DFT results

Au4Zn3 [R-3] by DFT (r2SCAN) → imaginary part of the dielectric constant due to interband transitions at 3 eV 8.7, imaginary part of the dielectric constant due to interband transitions at 5 eV 4.0
Zr3TlIn2 [P4/mmm] by DFT (r2SCAN) → imaginary part of the dielectric constant due to interband transitions at 0.5 eV 23, imaginary part of the dielectric constant due to interband transitions at 0.75 eV 17, imaginary part of the dielectric constant due to interband transitions at 1 eV 16, imaginary part of the dielectric constant due to interband transitions at 1.25 eV 20, imaginary part of the dielectric constant due to interband transitions at 1.5 eV 20, imaginary part of the dielectric constant due to interband transitions at 2 eV 17
YMgPdZn [F-43m] by DFT (r2SCAN) → imaginary part of the dielectric constant due to interband transitions at 0.5 eV 89, imaginary part of the dielectric constant due to interband transitions at 0.75 eV 38, imaginary part of the dielectric constant due to interband transitions at 1 eV 16, imaginary part of the dielectric constant due to interband transitions at 1.25 eV 8.9, imaginary part of the dielectric constant due to interband transitions at 1.5 eV 7.1, imaginary part of the dielectric constant due to interband transitions at 2 eV 4.8
LaYPd4 [Cmcm] by DFT (r2SCAN) → imaginary part of the dielectric constant due to interband transitions at 0.5 eV 47, imaginary part of the dielectric constant due to interband transitions at 0.75 eV 44, imaginary part of the dielectric constant due to interband transitions at 1 eV 33, imaginary part of the dielectric constant due to interband transitions at 1.25 eV 20, imaginary part of the dielectric constant due to interband transitions at 1.5 eV 14, imaginary part of the dielectric constant due to interband transitions at 2 eV 15
Zr2InN [R-3m] by DFT (r2SCAN) → imaginary part of the dielectric constant due to interband transitions at 0.5 eV 26, imaginary part of the dielectric constant due to interband transitions at 0.75 eV 29, imaginary part of the dielectric constant due to interband transitions at 1 eV 32, imaginary part of the dielectric constant due to interband transitions at 1.25 eV 27, imaginary part of the dielectric constant due to interband transitions at 1.5 eV 28, imaginary part of the dielectric constant due to interband transitions at 2 eV 25
Sr2AuZn [P21/m] by DFT (r2SCAN) → imaginary part of the dielectric constant due to interband transitions at 3 eV 3.9, imaginary part of the dielectric constant due to interband transitions at 5 eV 4.0
BiSn4Se5 [I4] by r2SCAN+rVV10 → imaginary part of the dielectric constant due to interband transitions at 0.5 eV 22, imaginary part of the dielectric constant due to interband transitions at 0.75 eV 18, imaginary part of the dielectric constant due to interband transitions at 1 eV 18, imaginary part of the dielectric constant due to interband transitions at 1.25 eV 24, imaginary part of the dielectric constant due to interband transitions at 1.5 eV 29, imaginary part of the dielectric constant due to interband transitions at 2 eV 38
La5IrSn2 [Pbam] by DFT (r2SCAN) → imaginary part of the dielectric constant due to interband transitions at 3 eV 11, imaginary part of the dielectric constant due to interband transitions at 5 eV 9.3
Sc2PdZn16 [R3m] by DFT (r2SCAN) → imaginary part of the dielectric constant due to interband transitions at 3 eV 21, imaginary part of the dielectric constant due to interband transitions at 5 eV 5.9
La3Ga2Al3 [Cmcm] by DFT (r2SCAN) → imaginary part of the dielectric constant due to interband transitions at 0.5 eV 43, imaginary part of the dielectric constant due to interband transitions at 0.75 eV 37, imaginary part of the dielectric constant due to interband transitions at 1 eV 28, imaginary part of the dielectric constant due to interband transitions at 1.25 eV 25, imaginary part of the dielectric constant due to interband transitions at 1.5 eV 21, imaginary part of the dielectric constant due to interband transitions at 2 eV 18
Cu3Co3Te8 [R-3m] by DFT (r2SCAN) → imaginary part of the dielectric constant due to interband transitions at 0.5 eV 32, imaginary part of the dielectric constant due to interband transitions at 0.75 eV 28, imaginary part of the dielectric constant due to interband transitions at 1 eV 27, imaginary part of the dielectric constant due to interband transitions at 1.25 eV 16, imaginary part of the dielectric constant due to interband transitions at 1.5 eV 18, imaginary part of the dielectric constant due to interband transitions at 2 eV 17
SrYPt2 [Pmn21] by DFT (r2SCAN) → imaginary part of the dielectric constant due to interband transitions at 0.5 eV 38, imaginary part of the dielectric constant due to interband transitions at 0.75 eV 22, imaginary part of the dielectric constant due to interband transitions at 1 eV 25, imaginary part of the dielectric constant due to interband transitions at 1.25 eV 17, imaginary part of the dielectric constant due to interband transitions at 1.5 eV 19, imaginary part of the dielectric constant due to interband transitions at 2 eV 18
Ba4Pd3Ga [Pmm2] by DFT (r2SCAN) → imaginary part of the dielectric constant due to interband transitions at 3 eV 10, imaginary part of the dielectric constant due to interband transitions at 5 eV 3.4
Bi2InSe4 [R-3m] by r2SCAN+rVV10 → imaginary part of the dielectric constant due to interband transitions at 3 eV 24, imaginary part of the dielectric constant due to interband transitions at 5 eV 5.0
BaAu2InS4 [I222] by r2SCAN+rVV10 → imaginary part of the dielectric constant due to interband transitions at 0.5 eV 6.1, imaginary part of the dielectric constant due to interband transitions at 0.75 eV 8.6, imaginary part of the dielectric constant due to interband transitions at 1 eV 6.8, imaginary part of the dielectric constant due to interband transitions at 1.25 eV 3.2, imaginary part of the dielectric constant due to interband transitions at 1.5 eV 2.6, imaginary part of the dielectric constant due to interband transitions at 2 eV 1.8
Sr3Ga2Sn4 [C2/m] by DFT (r2SCAN) → imaginary part of the dielectric constant due to interband transitions at 0.5 eV 19, imaginary part of the dielectric constant due to interband transitions at 0.75 eV 20, imaginary part of the dielectric constant due to interband transitions at 1 eV 20, imaginary part of the dielectric constant due to interband transitions at 1.25 eV 19, imaginary part of the dielectric constant due to interband transitions at 1.5 eV 22, imaginary part of the dielectric constant due to interband transitions at 2 eV 22
Sr2MgNi3Ge4 [P-4m2] by DFT (r2SCAN) → imaginary part of the dielectric constant due to interband transitions at 3 eV 6.3, imaginary part of the dielectric constant due to interband transitions at 5 eV 6.7
NpTe [Fm-3m] by r2SCAN+rVV10 → imaginary part of the dielectric constant due to interband transitions at 0.5 eV 21, imaginary part of the dielectric constant due to interband transitions at 0.75 eV 16, imaginary part of the dielectric constant due to interband transitions at 1 eV 26, imaginary part of the dielectric constant due to interband transitions at 1.25 eV 23, imaginary part of the dielectric constant due to interband transitions at 1.5 eV 16, imaginary part of the dielectric constant due to interband transitions at 2 eV 8.0
Y3Al [P63/mmc] by DFT (r2SCAN) → imaginary part of the dielectric constant due to interband transitions at 3 eV 11, imaginary part of the dielectric constant due to interband transitions at 5 eV 6.8
ZnInSn [P-1] by DFT (r2SCAN) → imaginary part of the dielectric constant due to interband transitions at 3 eV 7.8, imaginary part of the dielectric constant due to interband transitions at 5 eV 1.6
Sm2BiO2 [I4/mmm] by DFT (r2SCAN) → imaginary part of the dielectric constant due to interband transitions at 0.5 eV 7.4, imaginary part of the dielectric constant due to interband transitions at 0.75 eV 1.7, imaginary part of the dielectric constant due to interband transitions at 1 eV 0.65, imaginary part of the dielectric constant due to interband transitions at 1.25 eV 0.30, imaginary part of the dielectric constant due to interband transitions at 1.5 eV 0.20, imaginary part of the dielectric constant due to interband transitions at 2 eV 0.13
Rh2Zn3Sn2 [P63/mmc] by DFT (r2SCAN) → imaginary part of the dielectric constant due to interband transitions at 0.5 eV 80, imaginary part of the dielectric constant due to interband transitions at 0.75 eV 44, imaginary part of the dielectric constant due to interband transitions at 1 eV 29, imaginary part of the dielectric constant due to interband transitions at 1.25 eV 14, imaginary part of the dielectric constant due to interband transitions at 1.5 eV 8.1, imaginary part of the dielectric constant due to interband transitions at 2 eV 11
Zr2Pt2Ga [C2/c] by DFT (r2SCAN) → imaginary part of the dielectric constant due to interband transitions at 0.5 eV 62, imaginary part of the dielectric constant due to interband transitions at 0.75 eV 48, imaginary part of the dielectric constant due to interband transitions at 1 eV 44, imaginary part of the dielectric constant due to interband transitions at 1.25 eV 34, imaginary part of the dielectric constant due to interband transitions at 1.5 eV 30, imaginary part of the dielectric constant due to interband transitions at 2 eV 19
MoCr5Si2 [P-4m2] by DFT (r2SCAN) → imaginary part of the dielectric constant due to interband transitions at 0.5 eV 40, imaginary part of the dielectric constant due to interband transitions at 0.75 eV 38, imaginary part of the dielectric constant due to interband transitions at 1 eV 37, imaginary part of the dielectric constant due to interband transitions at 1.25 eV 38, imaginary part of the dielectric constant due to interband transitions at 1.5 eV 36, imaginary part of the dielectric constant due to interband transitions at 2 eV 34
Zr2WAl3 [R-3m] by DFT (r2SCAN) → imaginary part of the dielectric constant due to interband transitions at 0.5 eV 47, imaginary part of the dielectric constant due to interband transitions at 0.75 eV 50, imaginary part of the dielectric constant due to interband transitions at 1 eV 34, imaginary part of the dielectric constant due to interband transitions at 1.25 eV 25, imaginary part of the dielectric constant due to interband transitions at 1.5 eV 24, imaginary part of the dielectric constant due to interband transitions at 2 eV 19
Au3Al [Pmmn] by DFT (r2SCAN) → imaginary part of the dielectric constant due to interband transitions at 3 eV 12, imaginary part of the dielectric constant due to interband transitions at 5 eV 4.4
In4Se [I4/m] by r2SCAN+rVV10 → imaginary part of the dielectric constant due to interband transitions at 0.5 eV 65, imaginary part of the dielectric constant due to interband transitions at 0.75 eV 58, imaginary part of the dielectric constant due to interband transitions at 1 eV 48, imaginary part of the dielectric constant due to interband transitions at 1.25 eV 35, imaginary part of the dielectric constant due to interband transitions at 1.5 eV 34, imaginary part of the dielectric constant due to interband transitions at 2 eV 31
Heusler CuAuZn2 [Fm-3m] by DFT (r2SCAN) → imaginary part of the dielectric constant due to interband transitions at 3 eV 12, imaginary part of the dielectric constant due to interband transitions at 5 eV 3.8
YCo2As2 [I4/mmm] by DFT (r2SCAN) → imaginary part of the dielectric constant due to interband transitions at 3 eV 11, imaginary part of the dielectric constant due to interband transitions at 5 eV 10
InNb3S6 [P63/mcm] by DFT (r2SCAN) → imaginary part of the dielectric constant due to interband transitions at 3 eV 11, imaginary part of the dielectric constant due to interband transitions at 5 eV 12
YPt7Ge2 [I4/mmm] by DFT (r2SCAN) → imaginary part of the dielectric constant due to interband transitions at 0.5 eV 59, imaginary part of the dielectric constant due to interband transitions at 0.75 eV 39, imaginary part of the dielectric constant due to interband transitions at 1 eV 26, imaginary part of the dielectric constant due to interband transitions at 1.25 eV 20, imaginary part of the dielectric constant due to interband transitions at 1.5 eV 23, imaginary part of the dielectric constant due to interband transitions at 2 eV 26
DyNi4P2 [P42/mnm] by DFT (r2SCAN) → imaginary part of the dielectric constant due to interband transitions at 3 eV 9.8, imaginary part of the dielectric constant due to interband transitions at 5 eV 8.0